DFT (r2SCAN) gives a neutral Ni-site vacancy (V$_{Ni}$) in Sc$_{2}$NiPtC in P4/mmm, no. 123 (Ni-rich chemical potentials) a formation energy without structural relaxation of 2.83 eV and a change in total magnetic moment of 0.0 μB. DFT (r2SCAN) gives a neutral O vacancy in LiNbO2 in P63/mmc (O-rich) a formation energy without structural relaxation of 6.09 eV and a change in total magnetic moment of 0.0 μB.